formula; symmetry; theory; ΔE_hull [meV atom⁻¹]; cohesive energy of the solid [eV per atom]; density of states at the Fermi level [per eV per atom]; unrenormalised electronic heat capacity coefficient [mJ/(mol K²)]; mass density [g/cm3]; SOC-corrected formation energy [eV per atom]
ordered SrSn1.5Ge0.5; Imm2, No. 44; DFT-r2SCAN; 119; 3.35; 0.35; 2.49; 5.29; -0.478